DFT results

Within r²SCAN, Cu2La3Ni4 [C2/m] is found to have a volume of 19.6 Å³ per atom.